CaY2 (space group I4/mmm) by DFT-r2SCAN → R(450 nm) 57 %, R(550 nm) 59 %, R(633 nm) 60 %, R(650 nm) 60 %
V-Ga-Sn compound V2GaSn2 (space group Cmce, orthorhombic) by DFT-r2SCAN → R(450 nm) 51 %, R(550 nm) 54 %, R(633 nm) 54 %, R(650 nm) 54 %
Mn-Au compound MnAu2 (space group I4/mmm, tetragonal) by DFT-r2SCAN → R(450 nm) 42 %, R(550 nm) 46 %, R(633 nm) 44 %, R(650 nm) 47 %
tricopper silicide (space group P63/mmc, hexagonal) by DFT-r2SCAN → R(450 nm) 54 %, R(550 nm) 53 %, R(633 nm) 41 %, R(650 nm) 40 %